- tetragonal Hf₃Si₂ (space group P4/mbm, no. 127), -1% biaxial strain in the (110) plane: PBEsol min. optical phonon freq. at Γ (imag. as negative) 99.01 cm-1
- tetragonal Gd₂Ge₂O₇ (space group P4₁2₁2, no. 92): r²SCAN Gd phonon band center 140 cm-1, Ge phonon band center 301 cm-1, O phonon band center 445 cm-1
- orthorhombic SrPtIn₂ (space group Cmcm, no. 63): r²SCAN stiffness matrix element C44 27.4 GPa, stiffness matrix element C55 54.7 GPa, stiffness matrix element C66 28.2 GPa
- La4Rh3Zn (space group Pmm2): r²SCAN Drude plasma frequency 3.44 eV, root-mean-square Fermi velocity 4.03 ×10⁵ m/s, bulk resistivity × electron mean free path 17.6 ×10⁻¹⁶ Ω m², minimum plasma energy ħω_p 3.18 eV, maximum Drude plasma frequency 3.78 eV, resistivity–mean free path product along the best axis 15.2 ×10⁻¹⁶ Ω m²
- I1 K1 O3 (space group #161), Rb substituting for K, 1 of 6 replaced: GW (G0W0@HSE06) calculated max. energy gap near EF 5.363 eV, calculated E_LUMO − E_HOMO 5.363 eV; vs experiment: undoped I1 K1 O3 (P1): optical gap = 4.02 eV (single crystal, 298 K, optical absorption edge)
- rhombohedral Eu₂SBr₂ (space group R3̄m, no. 166): r²SCAN+rVV10 me* (DOS) 1.7 mₑ, effective density of states for electrons at T = 300 K 5.7e+19 cm⁻³, ΔE to next CB (same spin) 1.86 eV, spin splitting between the conduction band edges 0.49 eV, effective hole mass 7.0 mₑ, hole density-of-states effective mass 7.0 mₑ
- LaPtI (space group P-3m1), +0.75% biaxial strain in the (0001) plane: rVV10 min. optical phonon freq. at Γ (imag. as negative) 43.91 cm-1
- orthorhombic Y₂CuO₄ (space group Cmce, no. 64): HSE06 optical dielectric constant 4.46, refractive index 2.11, optical anisotropy Δn 0.261, normal-incidence reflectivity from ε∞ 0.128, electronic polarizability volume 11.2 Å³ per formula unit